WP (P-6m2)
functional: BLYP
cell volume V: 30.76 Å³
number of formula units Z: 1

Pb2SeS3 (Cmmm)
functional: DFT-r2SCAN
cell volume V (24 atoms): 593.1 Å³

Co6CuRuAl4 (I4mm)
functional: BEEF-vdW
cell volume V: 291.2 Å³
number of formula units Z: 2

smithsonite (ZnCO3) (R-3c)
functional: PBE+D3(BJ)
cell volume V (hexagonal axes): 286.9 Å³
number of formula units Z: 6

SbAlO3 (R3m)
functional: DFT-r2SCAN
cell volume V (hexagonal axes, 15 atoms): 170.2 Å³

alpha-MoB2
functional: DFT (LDA)
cell volume V (3 atoms): 25.33 Å³

Hf3TiN (Pm-3m)
functional: SevenNet-0 (machine-learned potential)
cell volume V (5 atoms): 90.35 Å³

Ca2Pt7InP3 (I-4m2)
functional: DFT-r2SCAN
cell volume V: 445.9 Å³
number of formula units Z: 2

LuCu6Al6 (Immm)
functional: DFT-PBE
cell volume V: 377.6 Å³
number of formula units Z: 2

Ba3HfPb2O9 (P4/mmm)
functional: DFT-PBE
cell volume V (15 atoms): 238.4 Å³

La2RuLi3 (R-3m)
functional: DFT (LDA)
cell volume V (hexagonal axes, Z = 3): 354.5 Å³
volume per atom: 19.69 Å³

SrHfIr2Al (I-4m2)
functional: SevenNet-0 (machine-learned potential)
cell volume V (10 atoms): 210.7 Å³

Ga3PAs2 (Imm2)
functional: GFN1-xTB (tight binding)
cell volume V (12 atoms): 281.7 Å³

MgPd2Zn (Fm-3m)
functional: DFT-r2SCAN
cell volume V (16 atoms): 234.8 Å³

Zr3RuPt2 (P4/mmm)
functional: DFT-PBEsol
cell volume V (Z = 1): 106.6 Å³

Cs3TaO4 (I-42m)
functional: DFT-HSE06
cell volume V: 446.3 Å³
number of formula units Z: 2
volume per atom: 27.89 Å³

Ge2S3Se (Cm)
functional: vdW-DF-C09
cell volume V: 298.5 Å³
number of formula units Z: 2

MnCoZn2 (I4/mmm)
functional: DFT-r2SCAN
cell volume V: 101.9 Å³
number of formula units Z: 2

Fe2MnPd (Fm-3m)
functional: MS-PBEl
cell volume V (Z = 4): 210.8 Å³

SrV3O8 (C2/m)
functional: r2SCAN+U
cell volume V (24 atoms): 338.4 Å³

Ba2SiGeO6 (P21)
functional: rigid-ion Morse (force field)
cell volume V: 341.3 Å³
number of atoms in the cell: 20

Sc6Zn5Sn (Cmmm)
functional: PET-MAD-S 1.6 (machine-learned potential)
cell volume V (24 atoms): 461.5 Å³

NaAuBaTe2 (P2/c)
functional: PET-OMat-S (machine-learned potential)
cell volume V (10 atoms): 369.7 Å³

Mo5Ge3 (P63/mcm)
functional: revPBE+D3
cell volume V (Z = 2): 236.0 Å³